Simulation summary

We ran r²SCAN on La$_2$TiPdAs$_2$O$_2$ (No. 115) and found that its 5d-projected electron count per La site in the occupied bands is 1.4, its barycentre of the filled part of the La 5d band referenced to the valence band edge E$_v$ is -4.30 eV, its 4f-projected electron count per La site in the occupied bands is 0.2, its barycentre of the filled part of the La 4f band referenced to the valence band edge E$_v$ is -3.45 eV, its 3d-projected electron count per Ti site in the occupied bands is 2.8 and its barycentre of the filled part of the Ti 3d band referenced to the valence band edge E$_v$ is -2.15 eV.
We ran r²SCAN+U on the (0 1 0) MgNi$_2$O$_3$ surface (No. 71) (terminated by MgNi$_2$O$_3$ over MgNi$_2$O$_3$, from the bulk band edges) and found that its surface ionization energy is 5.25 eV.
We ran r²SCAN on Ca$_3$PdIn$_3$Sn$_2$ (No. 189) and found that its real dielectric function ε$_1$(633 nm) is -5.1 and its absorptive part ε$_2$ of the complex permittivity for 633 nm light is 27.
We ran HSE06+BSE on AgSnGaF$_6$ (No. 149) (on the lattice of NaSnGaF6) and found that its ground-state direct-exciton binding energy is 1.647 eV and its index of refraction n at a wavelength of 589 nm accounting for electron-hole attraction is 1.894.
When C$_4$H$_8$N$_2$O$_4$ (No. 12) (at 4 GPa) is calculated with HSE06+BSE, the ground-state direct-exciton binding energy is 2.464 eV and the excitation energy of the lowest-lying bright excitonic state is 3.833 eV.
We ran r²SCAN on PbHg$_2$TeO$_6$ (No. 148) and found that its ⟨V$_{Bader}$⟩(Pb) is 19.6 Å^3, its ⟨V$_{Bader}$⟩(Hg) is 19.6 Å^3, its ⟨V$_{Bader}$⟩(Te) is 8.7 Å^3 and its ⟨V$_{Bader}$⟩(O) is 12.9 Å^3.
When amorphous 57Al$_2$O$_3$·43Bi$_2$O$_3$ is calculated with r²SCAN+rVV10 (remark: a learned potential made the glass), the average Al Born effective charge Z* is 2.82 e, the average Bi Born effective charge Z* is 3.91 e and the average O Born effective charge Z* is -2.19 e.
When CuAu-ordered GaAs$_{0.5}$P$_{0.5}$ is calculated with the study of doping limits (r²SCAN, against HSE06's band edges), the n-type doping limit below the CBM is -0.07 eV and the p-type doping limit relative to the valence band maximum is -0.77 eV.
We ran r²SCAN+rVV10 on YBi$_2$Cu$_2$O$_4$S$_2$ (No. 139) (remark: metallic, and in good metals electrons carry most of the heat) and found that its bulk modulus divided by modulus of rigidity is 1.84, its longitudinal sound velocity is 4.42 km s⁻¹, its shear-wave speed c$_s$ is 2.48 km s⁻¹, its Debye velocity is 2.76 km s⁻¹, its Debye temperature θ$_D$ is 328 K and its lower limit of lattice thermal conductivity is 0.83 W/m-K.
We ran r²SCAN on Sc$_4$Sb$_2$TeSe (No. 10) and found that its ρλ figure of merit along the worst transport axis is 18.6 ×10⁻¹⁶ Ω m².
When hexagonal TiB$_2$ (at 300 K) is calculated with r²SCAN, the frequency at 50% cumulative lattice thermal conductivity is 151 cm-1 and the frequency at 90% cumulative lattice thermal conductivity is 292 cm-1.
We ran r²SCAN on Ti2SnN (P63/mmc) and found that its first-neighbor distance r(Ti–N) is 2.10 Å and its first-neighbor distance r(Ti–Sn) is 2.94 Å.
We ran r²SCAN on the Sn 3d core level of MgSn4Te5 (R-3m) (reference: white tin, in space group 141) and found that its binding energy with respect to E$_F$ is 486.12 eV, its core-level binding energy shift is 1.22 eV, its initial-state term of the binding energy shift ΔE$_B$ is 0.79 eV and its final-state contribution to the core-level shift is 0.43 eV.
When HfAgPtZn (No. 119) is calculated with GGA-PBEsol, the electronic DOS in a window of about ±0.2 eV centered on the Fermi energy is 0.526 states/eV per atom, the mean magnitude of the group velocity on the Fermi surface is 5.136 10⁵ m/s, the modulus of rigidity (Hill average) is 23.48 GPa, the Hill-averaged Young's modulus is 67.23 GPa, the directionally averaged bare plasma frequency is 4.870 eV and the mean ρ$_0$ × λ over crystal directions is 11.52 10⁻¹⁶ Ω m².
When CaLaAgF$_6$ (No. 143) is calculated with r²SCAN, the rms displacement of F along c at 298 K is 0.107 Å and the square root of the mean-square displacement (MSD) of F along an axis normal to c at 298 K is 0.104 Å.
When a pair made of Ti incorporated on the Ga sublattice and Hf incorporated on the Ga sublattice in β-Ga$_2$O$_3$ is calculated with HSE (remark: shallow levels aren't counted), the max. stable charge state is 2 e and the lowest stable net charge is 1 e.
We ran GGA-PBEsol on Ti$_3$Sb (No. 63) and found that its lowest optical-branch frequency at the BZ center (negative for an imaginary mode) is 78.63 cm-1.
We ran r²SCAN+D3(BJ) on InGaS3 (Cmc21) (+1.5% biaxial strain in the (010) plane) and found that its total energy per atom referenced to zero strain is 4.343 meV atom⁻¹ and its average in-plane stress (tensile positive) is 2.042 GPa.
When Ag$_2$HfTiO$_5$ (No. 35) is calculated with r²SCAN, the calculated density is 7.01 g/cc, the decomposition energy (negative if stable) is 72 meV atom⁻¹ and the cohesive energy is 5.80 eV atom⁻¹.
We ran r²SCAN+rVV10 on K2BaGeSe4 (I-42m) and found that its Ba quadrupolar coupling constant C$_Q$ (absolute value) is 86.1 MHz, its maximum barium nuclear quadrupole resonance (NQR) frequency is 43.1 MHz, its V$_{zz}$ at the Ge nucleus is 0.38 ×10²¹ V/m², its (V$_{xx}$ − V$_{yy}$)/V$_{zz}$ at the Ge site is 0.00, its Ge quadrupolar coupling constant C$_Q$ (absolute value) is 1.80 MHz and its maximum germanium nuclear quadrupole resonance (NQR) frequency is 0.300 MHz.
When a thin film exposing the (110) face of Co$_2$PtAl$_3$ (about 8 Å thick (on the ordered crystal's own axes), with Ru for the outermost Al) is calculated with GGA-PBEsol, the net spin moment is 0.71 Bohr magnetons per atom.
We ran r²SCAN+rVV10 on recoil-free γ-ray resonance absorption by tin-119 in La$_8$Sn$_3$Te$_4$S (No. 166) and found that its Sn Mössbauer shift δ (w.r.t. CaSnO$_3$ or SnO$_2$) is 1.98 mm/s, its tin quadrupole splitting Δ is -0.11 mm/s, its V$_{zz}$ at the Sn nucleus is 1.32 ×10²¹ V/m² and its (V$_{xx}$ − V$_{yy}$)/V$_{zz}$ at the Sn site is 0.18.
We ran r²SCAN+U+rVV10 on Mn(H$_2$PO$_4$)$_2$·2H$_2$O (No. 14) and found that its ΔE$_{hull}$ is 0.0 meV atom⁻¹ and its calculated density is 2.47 g/cc. Experiment gives it a density of 2.4 g/cm³.
When the (10-10) surface of Zr6FeGa2 (P-62m) is calculated with r²SCAN, the E$_{vac}$ − E$_F$ is 3.74 eV.
We ran r²SCAN+U+rVV10 on MnCl$_2$·H$_2$O (No. 62) and found that its electron DOS mass m$_{de}$ is 4.4 m₀, its conduction band effective density of states N$_c$ at 300 K is 2.4e+20 cm^-3, its spacing of the two lowest conduction bands in the spin channel of the CBM is 0.23 eV, its m$_h$ is 2.0 m₀, its valence-band density-of-states effective mass is 4.9 m₀ and its valence-band effective DOS at 300 K is 2.7e+20 cm^-3.
When amorphous Fe$_{67}$Co$_{17}$W$_5$P$_{11}$ is calculated with r²SCAN (remark: a learned potential made the glass; some cells are partly ordered; this method failed its lab check), the lattice component of the thermal conductivity at 300 K is 0.83 W/m-K.
We ran r²SCAN+rVV10 on Ag2HgSnTe2Se2(010) surface (Fmm2) (outermost layer a half layer of Ag2Te2, subsurface HgSnSe2) and found that its direction-averaged surface stress (tensile positive) is 0.2 N/m.
When the Sr 3d5/2 core level of Sr4PdO6 (R-3c) is calculated with HSE, the VBM-referenced binding energy (BE) is 129.45 eV.
We ran r²SCAN+rVV10 on RhNiCuAl$_3$ (No. 99) and found that its enthalpy of formation is -0.68 eV atom⁻¹.
We ran r²SCAN+U+rVV10 on MoO3 (P4/ncc) and found that its calculated density is 4.48 g/cc. In the lab, MoO3 (rhombic, Pnma) shows a density of 4.7 g/cm³.
When HfRhGa (No. 62) is calculated with r²SCAN+rVV10, the calculated density is 11.78 g/cc, the cohesive energy is 6.02 eV atom⁻¹ and the electronic density of states at the Fermi level N(E$_F$) is 0.455 per eV per atom.
When a thin film exposing the (0001) face of Pt$_3$Ag$_2$ (about 12 Å thick) is calculated with HSE12s, the computed energy band gap is 0.00 eV.